Calculated properties

- Cs3O(PF6) (space group P4/mbm): r2SCAN+rVV10 volume per atom 19 A^3/atom